Computed values

rhombohedral SrMgPH (R-3m) was studied in HSE06 hybrid DFT, where its calculated VBM–CBM gap equals 2.30 eV.
monoclinic K<sub>2</sub>Cd(N<sub>3</sub>)<sub>4</sub> (C2/m) was studied in GW (G0W0 from r²SCAN), where its calculated VBM–CBM gap equals 6.02 eV.
Ag1 Br6 K2 Mn1 (C2/m, monoclinic) was studied in HSE06 hybrid DFT, where its calculated VBM–CBM gap equals 0.00 eV.
Within HSE06 hybrid DFT, monoclinic La<sub>3</sub>YO<sub>8</sub> (Cm) is found to have a calculated VBM–CBM gap of 5.30 eV.